cubic CdZn3O4 (P-43m), same cell size and shape as MgZn3O4 by PBEsol (remark: doubtful: the gap is so narrow that the bands may be inverted) → me* 0.07 mₑ
orthorhombic MgThS3 (Cmcm) by r2SCAN → me* 1.08 mₑ
cubic CaF2 (Fm-3m), -1.5% biaxial strain parallel to (001) by PBEsol → me* 0.55 mₑ
orthorhombic Pb2OIF (Cmme) by r2SCAN → me* 0.33 mₑ
monoclinic Cd4TeS3 (Cm) by PBEsol → me* 0.08 mₑ
c-BN by r2SCAN → me* 0.37 mₑ
rhombohedral GaGeS (R-3m) by r2SCAN+rVV10 → me* 0.17 mₑ
tetragonal HgZn2S3 (I-4m2) by revPBE → me* 0.13 mₑ